Simulation summary

crystal; space group; theory; result
SrZn₂GaSi; #44; r²SCAN; "Drude plasma frequency 4.55 eV; root-mean-square Fermi velocity 8.76 ×10⁵ m/s; product of resistivity and mean free path 22.3 ×10⁻¹⁶ Ω m²; plasma frequency along the direction where it is lowest 2.66 eV; largest principal plasma frequency 5.41 eV; best-axis ρλ 16.1 ×10⁻¹⁶ Ω m²"
SrCaNiWO6; Pc; r2SCAN+U; average on-site plus induced spin moment μs per Ni 2 μB
Sr₅V₃O₁₃; #176; r²SCAN; average linear thermal expansion coefficient at 1000 K 12.9 10⁻⁶/K
YB₂C; #135; r²SCAN; "ε2 at 3 eV excluding the intraband (Drude) term 5.3; ε2 at 5 eV excluding the intraband (Drude) term 7.2"